Computed values

| formula | space group | system | theory | result |
|---|---|---|---|---|
| Chevrel-phase YMo6S8 | R-3 | S 2p core level, reference: 2H-TaS2, in space group 194 | r²SCAN | core-electron binding energy (CEBE) measured from the Fermi level 161.50 eV; core-level shift (CLS) 0.69 eV; initial-state contribution to the binding energy shift 0.59 eV; screening contribution to the core-level shift 0.09 eV |
| Y₂IrPtSi₄ | Amm2 | Pt 4f7/2 core level | HSE | core-electron binding energy (CEBE) measured from the Fermi level 71.61 eV |
| gadolinium nickelate | Pnma | O 1s core level | r2SCAN+U | core-electron binding energy (CEBE) measured from the Fermi level 527.84 eV |
| Y₂TaPd₉ | P4/mmm | Y 3d core level, reference: yttrium, in space group 194 | r²SCAN | core-electron binding energy (CEBE) measured from the Fermi level 155.84 eV; core-level shift (CLS) 0.04 eV; initial-state contribution to the binding energy shift -0.69 eV; screening contribution to the core-level shift 0.73 eV |
| antiperovskite tetramanganese nitride | - | N 1s core level, reference: TiN, in space group 225 | r²SCAN | core-electron binding energy (CEBE) measured from the Fermi level 397.77 eV; core-level shift (CLS) 0.60 eV; initial-state contribution to the binding energy shift 0.62 eV; screening contribution to the core-level shift -0.03 eV |